r2SCAN meta-GGA predicts that La₈O₈Te₃Se (P4/mmm) has a band gap pressure coefficient of 27.8 meV/GPa, a theoretical derivative of the band gap with respect to ln V of -2.00 eV and an incompressibility K of 71.8 GPa.
r2SCAN meta-GGA gives Ti₂GeO₂ (P1) (remark: the magnetic order is undecided) a largest site-resolved magnetic moment of 0.52 μB, a magnetization of 0.01 T, a spin polarization ratio at the Fermi energy (absolute value) of 5 % and an energy of the lowest non-ferromagnetic order relative to the ferromagnetic state of 0.0 meV per magnetic atom.
r2SCAN meta-GGA gives Ba₂LaMn₂O₇ (barium lanthanum manganese oxide) (I4/mmm) a total magnetic moment per atom of 0.00 Bohr magnetons per atom.
r2SCAN meta-GGA gives Y₃CoC₄ (yttrium cobalt carbide) (Immm) an average Bader volume per Y atom of 14.0 Å³, an average Bader volume per Co atom of 15.0 Å³ and an average Bader volume per C atom of 13.4 Å³.